Calculated properties

Formula; Symmetry; Method; Result
SnCoCuS4; #74; r2SCAN meta-GGA; "electron mass (along b) 0.63 m_e; electron mass (along a) 0.72 m_e; electron mass (along c) 0.79 m_e"
SrB2Se6; #36; r2SCAN+rVV10; "electron mass (along c) 0.71 m_e; electron mass (along a) 0.91 m_e; electron mass (along b) 2.8 m_e"
Tl2SnF6; P-3m1; r2SCAN meta-GGA; "electron mass (in the ab plane) 0.58 m_e; electron mass (along c) 0.69 m_e"
SiI2Br; #12; r2SCAN+rVV10; "electron mass (at 4° from the normal to the bc plane) 0.67 m_e; electron mass (along b) 0.76 m_e; electron mass (at 4° from c) 1.6 m_e"
C2H6N8O4; #2; r2SCAN+rVV10; "electron mass (at 3° from a) 5.3 m_e; electron mass (at 14° from b) 5.7 m_e; electron mass (at 6° from the normal to the ab plane) 44 m_e"
Pa(HPO3)2; P-3m1; r2SCAN+rVV10; electron mass (in the ab plane) 3.7 m_e
ZrLi2S3; #12; r2SCAN meta-GGA; "electron mass (along b) 0.45 m_e; electron mass (at 5° from [101]) 0.50 m_e; electron mass (at 5° from [10−1]) 1.6 m_e"
C20H12N6O2; #14; r2SCAN+rVV10; "electron mass (at 5° from a) 1.6 m_e; electron mass (along b) 13 m_e; electron mass (at 5° from the normal to the ab plane) 21 m_e"
GaRhSe3; Pnma; r2SCAN+rVV10; "electron mass (along b) 0.76 m_e; electron mass (along a) 0.83 m_e; electron mass (along c) 1.7 m_e"
YWO4Br; C2/m; r2SCAN meta-GGA; "electron mass (at 20° from a) 1.1 m_e; electron mass (along b) 1.4 m_e; electron mass (at 20° from the normal to the ab plane) 2.2 m_e"
CaLiCsCl4; #11; r2SCAN+rVV10; "electron mass (along b) 0.46 m_e; electron mass (along [101]) 0.49 m_e; electron mass (at 21° from a) 0.74 m_e"
PbAt2; P63mc; r2SCAN+rVV10; "electron mass (in the ab plane) 0.19 m_e; electron mass (along c) 0.57 m_e"
Tl3OsCl7; Cm; r2SCAN+rVV10; "electron mass (along b) 2.5 m_e; electron mass (at 13° from the normal to the ab plane) 3.4 m_e"
In2P2O7; P21/c; r2SCAN meta-GGA; "electron mass (along [101]) 1.1 m_e; electron mass (at 9° from [10−1]) 1.1 m_e; electron mass (along b) 1.6 m_e"
C13H15BrF4N2; #9; r2SCAN+rVV10; "electron mass (along a) 2.8 m_e; electron mass (along b) 4.1 m_e"
CrCaLi2O4; #121; r2SCAN+U; electron mass (in the ab plane) 15 m_e
MgCa2Sb2; #14; r2SCAN+rVV10; "electron mass (at 3° from a) 0.41 m_e; electron mass (along b) 0.45 m_e; electron mass (at 3° from the normal to the ab plane) 0.98 m_e"
Ag2Mo3O12Se; #14; r2SCAN meta-GGA; "electron mass (along c) 2.3 m_e; electron mass (along b) 4.2 m_e"
V2Te3; #12; r2SCAN+rVV10; "electron mass (along b) 2.0 m_e; electron mass (at 5° from the normal to the ab plane) 5.8 m_e; electron mass (at 5° from a) 17 m_e"
ZrThGe2O8; #119; r2SCAN meta-GGA; "electron mass (in the ab plane) 0.58 m_e; electron mass (along c) 0.54 m_e"
VTiO4; #1; r2SCAN+U; "electron mass (at 10° from [111]) 1.4 m_e; electron mass (at 17° from b) 3.3 m_e; electron mass (at 18° from [10−1]) 30 m_e"
TiRb2Si6O15; #9; r2SCAN meta-GGA; electron mass (at 6° from [101]) 32 m_e
K4MgBr6; R-3c; r2SCAN+rVV10; "electron mass (in the ab plane) 0.37 m_e; electron mass (along c) 0.35 m_e"
K3PuSb2Te6; C2/m; r2SCAN+rVV10; "electron mass (along a) 9.5 m_e; electron mass (along b) 16 m_e"
CaAsF10B; #62; r2SCAN meta-GGA; "electron mass (along b) 1.2 m_e; electron mass (along c) 1.3 m_e; electron mass (along a) 1.4 m_e"
BiTl3F6; #12; r2SCAN meta-GGA; "electron mass (at 4° from the normal to the bc plane) 0.59 m_e; electron mass (along b) 0.82 m_e; electron mass (at 4° from c) 1.2 m_e"
RuBr4; #65; r2SCAN+rVV10; "electron mass (along a) 2.9 m_e; electron mass (along c) 8.8 m_e; electron mass (along b) 15 m_e"
SnCuNd3Se7; #173; r2SCAN+rVV10; "electron mass (in the ab plane) 1.2 m_e; electron mass (along c) 0.44 m_e"
WS2; #187; r2SCAN+rVV10; "electron mass (in the ab plane) 0.62 m_e; electron mass (along c) 0.72 m_e"
PbLi8O6; #148; r2SCAN meta-GGA; "electron mass (in the ab plane) 0.83 m_e; electron mass (along c) 0.69 m_e"
CdSr2AsP; #36; r2SCAN+rVV10; "electron mass (along c) 0.16 m_e; electron mass (along b) 0.16 m_e; electron mass (along a) 0.21 m_e"
PtSnN4H12Cl6; #64; r2SCAN+rVV10; "electron mass (along a) 0.67 m_e; electron mass (along c) 0.80 m_e; electron mass (along b) 6.4 m_e"